DFT results

Calculations on Hf1 K2 Pt3 S6 (No. 166) with optB86b-vdW yield a magnetic moment per formula unit of 0.00 μB.